DFT results

Task: estimate the r²SCAN result for GdLu3S6 (P21/m).
Answer: mean phonon frequency (Gd) 103 cm-1, mean phonon frequency (Lu) 104 cm-1 and mean phonon frequency (S) 242 cm-1

Task: estimate the r²SCAN result for AgGa5S8 (P-42m).
Answer: mean phonon frequency (Ag) 73 cm-1, mean phonon frequency (Ga) 180 cm-1 and mean phonon frequency (S) 265 cm-1

Task: estimate the r²SCAN result for PdSn4 (Ccce, No. 68).
Answer: mean phonon frequency (Pd) 119 cm-1 and mean phonon frequency (Sn) 93 cm-1

Q: What does r²SCAN give for SbO2F (Cc, No. 9)?
A: The mean phonon frequency (Sb) is 239 cm-1, the mean phonon frequency (O) is 477 cm-1 and the mean phonon frequency (F) is 287 cm-1.

Q: What does r²SCAN give for Pr2O2Te (I4/mmm)?
A: The mean phonon frequency (Pr) is 136 cm-1, the mean phonon frequency (O) is 401 cm-1 and the mean phonon frequency (Te) is 82 cm-1.

Q: What does r²SCAN give for SrLaGaO4 (I4mm)?
A: The mean phonon frequency (Sr) is 149 cm-1, the mean phonon frequency (La) is 132 cm-1, the mean phonon frequency (Ga) is 244 cm-1 and the mean phonon frequency (O) is 372 cm-1.

Q: What does r²SCAN give for κ-Al2O3?
A: The mean phonon frequency (Al) is 440 cm-1 and the mean phonon frequency (O) is 532 cm-1.

Q: What does r²SCAN give for cubic Laves phase ScNi2?
A: The mean phonon frequency (Sc) is 189 cm-1 and the mean phonon frequency (Ni) is 192 cm-1.

Q: What does r2SCAN+rVV10 give for CsGd2Ag3Se5 (Cmcm, No. 63)?
A: The mean phonon frequency (Cs) is 63 cm-1, the mean phonon frequency (Ag) is 80 cm-1, the mean phonon frequency (Gd) is 98 cm-1 and the mean phonon frequency (Se) is 139 cm-1.

Task: estimate the r2SCAN+U result for CaCoF6 (R-3, No. 148).
Answer: mean phonon frequency (Ca) 208 cm-1, mean phonon frequency (Co) 390 cm-1 and mean phonon frequency (F) 316 cm-1

Task: estimate the r2SCAN+U result for TbCrO4 (I4122).
Answer: mean phonon frequency (Tb) 134 cm-1, mean phonon frequency (Cr) 404 cm-1 and mean phonon frequency (O) 423 cm-1

Task: estimate the r²SCAN result for Na3MoO4Cl (P4/nmm, No. 129).
Answer: mean phonon frequency (Na) 180 cm-1, mean phonon frequency (Mo) 289 cm-1, mean phonon frequency (O) 418 cm-1 and mean phonon frequency (Cl) 156 cm-1

Task: estimate the r²SCAN result for K6Pb2O5 (P-1, No. 2).
Answer: mean phonon frequency (K) 130 cm-1, mean phonon frequency (Pb) 92 cm-1 and mean phonon frequency (O) 310 cm-1

Task: estimate the r2SCAN+rVV10 result for Rb3KTl4Cl8 (R-3m).
Answer: mean phonon frequency (Rb) 79 cm-1, mean phonon frequency (K) 108 cm-1, mean phonon frequency (Tl) 41 cm-1 and mean phonon frequency (Cl) 112 cm-1

Q: What does r2SCAN+U give for CrSn(PO4)2 (P21/m)?
A: The mean phonon frequency (Cr) is 219 cm-1, the mean phonon frequency (Sn) is 201 cm-1, the mean phonon frequency (P) is 638 cm-1 and the mean phonon frequency (O) is 517 cm-1.

Q: What does r²SCAN give for SrZrWO6 (P-31c)?
A: The mean phonon frequency (Sr) is 120 cm-1, the mean phonon frequency (Zr) is 214 cm-1, the mean phonon frequency (W) is 179 cm-1 and the mean phonon frequency (O) is 446 cm-1.

Task: estimate the r2SCAN+U result for NiGaF6 (R-3, No. 148).
Answer: mean phonon frequency (Ni) 292 cm-1, mean phonon frequency (Ga) 247 cm-1 and mean phonon frequency (F) 322 cm-1

Task: estimate the r²SCAN result for orthorhombic Mn2B.
Answer: mean phonon frequency (Mn) 265 cm-1 and mean phonon frequency (B) 514 cm-1

Q: What does r2SCAN+rVV10 give for Ba3Sb2P (P-62m, No. 189)?
A: The mean phonon frequency (Ba) is 83 cm-1, the mean phonon frequency (Sb) is 94 cm-1 and the mean phonon frequency (P) is 196 cm-1.

Q: What does r2SCAN+rVV10 give for V2Se9 (C2/c, No. 15)?
A: The mean phonon frequency (V) is 276 cm-1 and the mean phonon frequency (Se) is 145 cm-1.

Q: What does r²SCAN give for Ag2PO4 (I4/mmm, No. 139)?
A: The mean phonon frequency (Ag) is 104 cm-1, the mean phonon frequency (P) is 585 cm-1 and the mean phonon frequency (O) is 456 cm-1.

Q: What does r²SCAN give for AgGa5Se8 (C2, No. 5)?
A: The mean phonon frequency (Ag) is 85 cm-1, the mean phonon frequency (Ga) is 171 cm-1 and the mean phonon frequency (Se) is 151 cm-1.

Q: What does r²SCAN give for La3Cu3Sb4 (I-43d, No. 220)?
A: The mean phonon frequency (La) is 107 cm-1, the mean phonon frequency (Cu) is 129 cm-1 and the mean phonon frequency (Sb) is 116 cm-1.

Task: estimate the r²SCAN result for BaAl2Si2O8 (C2/c, No. 15).
Answer: mean phonon frequency (Ba) 87 cm-1, mean phonon frequency (Al) 494 cm-1, mean phonon frequency (Si) 602 cm-1 and mean phonon frequency (O) 505 cm-1

Task: estimate the r2SCAN+rVV10 result for LaYS3 (Pnma, No. 62).
Answer: mean phonon frequency (La) 99 cm-1, mean phonon frequency (Y) 157 cm-1 and mean phonon frequency (S) 216 cm-1

Q: What does r2SCAN+rVV10 give for γ-InSe (R3m, No. 160)?
A: The mean phonon frequency (In) is 119 cm-1 and the mean phonon frequency (Se) is 142 cm-1.

Task: estimate the r2SCAN+U result for CoHfF6 (R-3, No. 148).
Answer: mean phonon frequency (Co) 225 cm-1, mean phonon frequency (Hf) 164 cm-1 and mean phonon frequency (F) 290 cm-1

Q: What does r2SCAN+U give for Mn2InTaO6 (R3, No. 146)?
A: The mean phonon frequency (Mn) is 187 cm-1, the mean phonon frequency (In) is 175 cm-1, the mean phonon frequency (Ta) is 171 cm-1 and the mean phonon frequency (O) is 420 cm-1.

Q: What does r2SCAN+U give for NiIrTeO6 (P-31c, No. 163)?
A: The mean phonon frequency (Ni) is 182 cm-1, the mean phonon frequency (Ir) is 197 cm-1, the mean phonon frequency (Te) is 224 cm-1 and the mean phonon frequency (O) is 465 cm-1.

Task: estimate the r2SCAN+U result for CrSnIrO6 (P4_2nm, No. 102).
Answer: mean phonon frequency (Cr) 313 cm-1, mean phonon frequency (Sn) 208 cm-1, mean phonon frequency (Ir) 209 cm-1 and mean phonon frequency (O) 492 cm-1

Q: What does r2SCAN+rVV10 give for BaMnBiF (P4/nmm, No. 129)?
A: The mean phonon frequency (Ba) is 94 cm-1, the mean phonon frequency (Mn) is 149 cm-1, the mean phonon frequency (Bi) is 80 cm-1 and the mean phonon frequency (F) is 215 cm-1.

Task: estimate the r²SCAN result for Sr6HoSc(BO3)6 (R-3, No. 148).
Answer: mean phonon frequency (Sr) 134 cm-1, mean phonon frequency (Ho) 132 cm-1, mean phonon frequency (Sc) 306 cm-1, mean phonon frequency (B) 901 cm-1 and mean phonon frequency (O) 465 cm-1